protactinium monoxide in Fm$\bar{3}$m
functional: r2SCAN
magnetic moment per atom: 0.26 Bohr magnetons per atom

Na2LiSbSe3 in P213
functional: HSE06
calculated smallest valence-to-conduction band separation at the same k-point: 2.73 eV

KLiBe$_2$As$_2$ in P6$_3$/mmc
functional: r2SCAN
heat of formation: -0.54 eV/atom

Cs$_3$RbPt$_2$Cl$_{12}$ in P$\bar{4}$m2, sheared by +6.75% between the [001] and [100] axes
functional: PBE
softest optical mode frequency at q = 0 (negative if unstable): 28.03 cm-1
mean clamped-ion dielectric constant: 2.950
zero-frequency electronic refractive index (directional average): 1.718

Li2AuSb in F-43m
functional: r2SCAN+rVV10
magnetic moment per atom: 0.00 Bohr magnetons per atom

BeZnS$_2$ in P3m1
functional: PBEsol
heat of formation: -0.90 eV/atom

RhGa$_3$ in Cmcm
functional: PBE
magnetic moment per atom: 0.00 Bohr magnetons per atom

SnSi$_2$Ge$_3$ in Imm2, uniaxial strain ε = -1% along [001]
functional: PBEsol
softest optical mode frequency at q = 0 (negative if unstable): 61.30 cm-1